First-principles data

Crystal; Space group; Functional; Cell volume V [Å³]; Number of atoms in the cell; Volume per atom [Å³]
IrBi3; Im-3; r²SCAN; 920.6; 32; 28.77